AlB2-type TiB2: theory against experiment

C44. Calculations give 286.2 GPa with LDA, 258 GPa with PBE, 267 GPa with vdW-DF-cx, 282 GPa with PBE0, 274 GPa with LAK, 279 GPa with HSE06, 292 GPa with HSEsol, 248 GPa with revPBE, 266 GPa with r²SCAN, 275.6 GPa with PBEsol, 287 GPa with r2SCAN0, 264 GPa with BEEF-vdW, 262 GPa with optB86b-vdW and 268 GPa with SCAN. Experiment gives 260 GPa (single crystal, dynamic resonance).

Cohesive energy. Calculations give 6.8 eV/atom with r²SCAN, 6.31 eV/atom with RPA, on the r2SCAN structure, 6.97 eV/atom with r2SCAN+rVV10 and 6.99 eV/atom with PBE. Experiment gives 1860 kJ/mol, or 6.426 eV per atom.

C33. Calculations give 458 GPa with vdW-DF-cx, 468.1 GPa with r²SCAN, 474.5 GPa with PBEsol, 452 GPa with optB86b-vdW, 443.8 GPa with PET-OMAD-S (machine-learned potential), 495 GPa with LDA, 468 GPa with r2SCAN+rVV10, 500 GPa with PBE0, 477 GPa with PBE+D3, 433 GPa with revPBE, 494 GPa with HSE06, 414 GPa with BLYP, 451.4 GPa with PBE and 475 GPa with LAK. Measurements give 440 GPa (hexagonal, single crystal, 298 K), 439.3 GPa (single crystal), 462 GPa (hexagonal) and 432 GPa (single crystal, dynamic resonance).

Transverse speed of sound. Calculations give 7.706 km/s with LDA, 7.42 km/s with PET-OMat-S (machine-learned potential), 7.681 km/s with PBEsol, 7.353 km/s with PET-OMAD-S (machine-learned potential), 7.882 km/s with HSE06, 7.569 km/s with rev-vdW-DF2, 5.557 km/s with SevenNet-0 (machine-learned potential), 7.702 km/s with r²SCAN, 6.334 km/s with SevenNet-l3i5 (machine-learned potential) and 7.567 km/s with PBE. Experiment gives 7.31 km/s (typical polycrystalline ceramic, density 4.48 g/cm3).

Formation energy. Calculations give -1.115 eV/atom with r²SCAN, -1.15 eV/atom with HSE06, -1.2 eV/atom with revPBE+D3, -0.959 eV/atom with BLYP, -1.078 eV/atom with SevenNet-l3i5 (machine-learned potential), -1.125 eV/atom with PBEsol, -1.07 eV/atom with MS2, -0.999 eV/atom with rVV10, -1.103 eV/atom with WC, -1.041 eV/atom with PET-OMat-S (machine-learned potential), -1.054 eV/atom with r2SCAN-L, -1.064 eV/atom with PBE, -1.151 eV/atom with LDA and -1.094 eV/atom with rev-vdW-DF2. Experiment gives -70 kcal/mol, or -1.01 eV/atom (formation enthalpy, hexagonal), -77.4 kcal/mol, or -1.12 eV/atom (formation enthalpy, 298 K, oxygen bomb calorimetry) and -323.84 kJ/mol, or -1.1188 eV/atom (formation enthalpy, AlB2 type, 298 K).

Longitudinal speed of sound. Calculations give 11.34 km/s with PET-OMat-S (machine-learned potential), 9.928 km/s with SevenNet-0 (machine-learned potential), 10.47 km/s with SevenNet-l3i5 (machine-learned potential), 11.17 km/s with PET-OMAD-S (machine-learned potential), 11.68 km/s with PBEsol, 11.7 km/s with r²SCAN, 11.52 km/s with PBE, 11.94 km/s with HSE06, 11.79 km/s with LDA and 11.53 km/s with rev-vdW-DF2. Experiment gives 11.23 km/s (ceramic, hot pressed, 98.9% TiB2, 1% void fraction).